When KNa3SiO4 (P-1) is calculated with r²SCAN, the total spin moment per formula unit is 0.00 μB.
When Ti2VO4 (C2/c) is calculated with r²SCANh, the total spin moment per formula unit is 0.00 μB.
We ran r²SCAN on Ra2SrIrO6 (Fm-3m) and found that its total spin moment per formula unit is 0.00 μB.
When Li11Pd4 (P-6m2) is calculated with r²SCAN, the total spin moment per formula unit is 0.00 μB.
We ran r²SCAN on CrFe3 (R-3m) (remark: doubtful; another spin order may be lower) and found that its total spin moment per formula unit is 6.00 μB.
We ran r²SCAN on YbNi2H6 (P6/mmm) and found that its total spin moment per formula unit is 0.00 μB.
We ran r²SCAN on Li2BiInS4 (P2/m) and found that its total spin moment per formula unit is 0.00 μB.
When Sn8Te7Se (R3m) is calculated with r²SCAN, the total spin moment per formula unit is 0.00 μB.
We ran r²SCAN+rVV10 on AlB2-type YB2 (P6/mmm) and found that its total spin moment per formula unit is 0.00 μB.
We ran LDA+U on rhombohedral BiFeO3 (R3c) and found that its total spin moment per formula unit is 0.00 μB.
When Pb2MnTe4 (R-3m) is calculated with vdW-DF-cx (remark: another spin order may be lower), the total spin moment per formula unit is 3.49 μB.
When C6H14Cl4CoN2 (P21/c) is calculated with HSE06+D3 (remark: another spin order may be lower), the total spin moment per formula unit is 3.00 μB.
We ran HSE06 on Cs2AuOF (Cmcm) and found that its total spin moment per formula unit is 0.00 μB.
We ran r²SCAN on Sc2CuGa8 (P4/mmm) and found that its total spin moment per formula unit is 0.00 μB.
We ran HSE06 on Ga2Se3 (C222) and found that its total spin moment per formula unit is 0.00 μB.
When hexagonal tungsten bronze-type AlF3 is calculated with r²SCAN, the total spin moment per formula unit is 0.00 μB.